{"formula": "hexagonal ZnTiO3", "xc": "PBEsol+DMFT", "largest paramagnetic-state d-shell local moment at long times [Bohr magnetons]": 0.054, "highest instantaneous on-site magnetic moment of the d electrons [Bohr magnetons]": 1.172}
{"formula": "Ba2SrBN3", "sg": "P4/mmm, tetragonal", "case": "conduction electrons", "xc": "HSE06 + spin-orbit coupling", "Seebeck coefficient S at T = 600 K and doping concentration 1e+18 cm⁻³ [μV/K]": -501, "Seebeck coefficient S at T = 600 K and doping concentration 1e+19 cm⁻³ [μV/K]": -306, "Seebeck coefficient S at T = 600 K and doping concentration 1e+20 cm⁻³ [μV/K]": -131, "Seebeck coefficient S at T = 600 K and doping concentration 1e+21 cm⁻³ [μV/K]": -80}